silver sulfide (Ag2S) (space group Cmcm, #63)
functional: MACE-MPA-0 (machine-learned potential)
remark: doubtful: it relaxed to a cell whose proportions differ from the given one's by over 8%
unit cell volume: 276.3 Å³
number of atoms in the cell: 12
volume per atom: 23.03 Å³

zinc scandium aluminum oxide (ZnScAlO4) (space group Imma, #74)
functional: MACE-MPA-0+D3(BJ) (machine-learned potential)
unit cell volume: 302.8 Å³
number of formula units Z: 4
volume per atom: 10.81 Å³

BAsO3 (space group R3c, #161)
functional: r2SCAN
unit cell volume (hexagonal axes): 413.1 Å³
number of formula units Z: 6

Sn2GeSi (space group Pmm2, #25)
functional: PET-MAD-S 1.6 (machine-learned potential)
unit cell volume: 112.0 Å³
number of atoms in the cell: 4

intermetallic HfGa2Al3 (space group P-4m2, #115)
functional: TM
unit cell volume (Z = 1): 103.6 Å³
volume per atom: 17.27 Å³

Ba4N2FBr (space group R-3m, #166)
functional: PET-MAD-S 1.6 (machine-learned potential)
unit cell volume (hexagonal axes): 627.9 Å³
number of formula units Z: 3

HfSi2GeO8 (space group Cmm2, #35)
functional: PET-OMAD-S (machine-learned potential)
unit cell volume: 224.4 Å³
number of formula units Z: 2

intermetallic LaMg2Ni9 (space group R-3m, #166)
functional: r2SCAN
unit cell volume (hexagonal axes): 482.4 Å³
number of formula units Z: 3

cesium rubidium gold chloride (CsRbAuCl) (space group R3m, #160)
functional: SCAN+rVV10
unit cell volume (hexagonal axes): 485.4 Å³
number of formula units Z: 3
volume per atom: 40.45 Å³

stannite ZnCu2SiTe4 (space group I-42m, #121)
functional: r2SCAN
unit cell volume: 425.3 Å³
number of formula units Z: 2

europium yttrium iridium carbide (Eu2Y6Ir5C12) (space group C2/m, #12)
functional: PBE+U
unit cell volume (50 atoms): 777.5 Å³

intermetallic W2Ti2CuAl3 (space group P4mm, #99)
functional: HSE12s+SOC
unit cell volume: 121.2 Å³
number of atoms in the cell: 8